DFT results

compound	symmetry	theory	absorption of a small sphere in water (400 to 700 nm) [μm²/μm³]	absorption of a small sphere in water (700 to 1350 nm) [μm²/μm³]
Mg4 Pt15 Sn1	#123	r²SCAN	12	4.2
ErPdIn	P-62m	r²SCAN	18	6.4
Cu1 Ni2 Sr1	#166	r²SCAN	20	6.2
MnNi6Sn	P-6m2	r²SCAN	17	4.1
Nb3V3Sb2	Pmm2	r²SCAN	11	3.4
Y2AuZn3	Fmmm	r²SCAN	31	5.5
Ga4 Mg2 Nb1	#139	r²SCAN	11	7.6
InTaS2	P63/mmc	r2SCAN+rVV10	14	7.7
Y4Ni3Rh	Pmm2	r²SCAN	16	4.5
InTaI6	C2/m	r2SCAN+rVV10	15	8.6
Sc4MgIn5	P4/mmm	r²SCAN	13	6.4
Ba1 O10 U4	#139	r2SCAN+U	2.8	3.5